Computed values

SrNCl in C2/m
functional: r2SCAN+rVV10
cell volume V: 270.8 Å³
number of atoms in the cell: 12
volume per atom: 22.57 Å³

FeNi₂ in I4/mmm
functional: EAM (force field)
volume of the unit cell (Z = 2): 66.85 Å³

Ga₂AsSb in P3m1
functional: r2SCAN meta-GGA
conventional cell volume: 103.4 Å³
number of atoms in the cell: 4
volume per atom: 25.85 Å³

Pd3BrCl5 in Cm
functional: r2SCAN+rVV10
cell volume V: 422.3 Å³
number of atoms in the cell: 18
volume per atom: 23.46 Å³

CoMnTe in F-43m
functional: r2SCAN meta-GGA
unit-cell volume (Z = 4): 199.7 Å³

LiCd2GaS4 in I-42m
functional: MACE-MPA-0 (machine-learned potential)
unit-cell volume: 374.6 Å³
number of formula units Z: 2

Cu4Ag in C2/m
functional: r2SCAN meta-GGA
volume of the unit cell: 126.7 Å³
number of atoms in the cell: 10

Mn₂FePtNi₂ in P4mm
functional: PET-OMat-S (machine-learned potential)
unit cell volume (6 atoms): 77.12 Å³

SnSi₇ in P-43m
functional: DFT (PBEsol)
cell volume V (8 atoms): 172.7 Å³

merenskyite (PdTe₂)
functional: PET-OMAD-S (machine-learned potential)
unit cell volume (3 atoms): 71.25 Å³

ZnZrSe₂S in P-3m1
functional: r2SCAN meta-GGA
unit cell volume: 247.4 Å³
number of formula units Z: 2
volume per atom: 24.74 Å³

W₆MoSn in Pm-3
functional: r2SCAN+SOC
conventional cell volume: 131.7 Å³
number of atoms in the cell: 8

La₃Ni₄Si₂ in C2/m
functional: r2SCAN meta-GGA
unit cell volume (Z = 2): 353.7 Å³

Bi₄As₃Se in Pm
functional: r2SCAN+rVV10
volume of the unit cell: 221.4 Å³
number of atoms in the cell: 8
volume per atom: 27.67 Å³

GeSiSO₃ in P1
functional: MACE-MPA-0 (machine-learned potential)
unit cell volume: 105.3 Å³
number of formula units Z: 1

C₆H₁₀Cl₄N₄Ni in P-1
functional: PET-OMat-S+D3(BJ) (machine-learned potential)
conventional cell volume (Z = 1): 301.6 Å³

CoIr₂Si₆ in P-3m1
functional: DFT (PBE)
volume of the conventional unit cell (Z = 1): 132.2 Å³

CaSc₂Si₂ in P2₁/c
functional: r2SCAN meta-GGA
cell volume: 1305 Å³
number of atoms in the cell: 60

La₄Ni₃O₈ in I4/mmm
functional: PET-OMAD-S (machine-learned potential)
unit cell volume (30 atoms): 398.8 Å³

Dy2EuGe4 in Cmcm
functional: PBE+U
unit-cell volume (Z = 4): 654.9 Å³
volume per atom: 23.39 Å³

AgHg₂TlTe₄ in I-42m
functional: MS0
unit-cell volume: 546.8 Å³
number of atoms in the cell: 16
volume per atom: 34.17 Å³

LuNi₅ in P6/mmm
functional: r2SCAN meta-GGA
conventional cell volume: 77.46 Å³
number of formula units Z: 1
volume per atom: 12.91 Å³

Cd₃ZnTe₄ in P-43m
functional: r2SCAN+rVV10
unit cell volume: 263.0 Å³
number of formula units Z: 1

MoWS₄ in P-6m2
functional: PBE+D3(BJ)
conventional cell volume: 104.0 Å³
number of formula units Z: 1